DFT results

According to r2SCAN+rVV10, Ag1 Cl4 Cs2 Rb1 (space group #63) has a conventional cell volume (Z = 4) of 1136 Å³.